Calculated properties

AlNiGd3S7 in P6_3, for T = 300 K / r2SCAN meta-GGA / lattice thermal conductivity (a) 1.5 W/(m K) / lattice thermal conductivity (b) 1.5 W/(m K) / lattice thermal conductivity (c) 2.6 W/(m K)